trigonal Sc₄B₃Bi [P321] was studied in r2SCAN meta-GGA, where its volume of the conventional unit cell equals 301.9 Å³ and its number of atoms in the cell equals 16.
Within PET-OMAD-S (machine-learned potential), cubic TiN [Pm-3m] is found to have a volume of the conventional unit cell of 68.04 Å³ and a number of atoms in the cell of 6.
Within DFT (PBEsol), cubic MnNbCo₄ [F-43m] is found to have a volume of the conventional unit cell of 281.8 Å³ and a number of formula units Z of 4.
Within r2SCAN meta-GGA, orthorhombic Li₃Ca₂Ni₃N₃ [Pmmm] is found to have a volume of the conventional unit cell of 150.8 Å³ and a number of formula units Z of 1.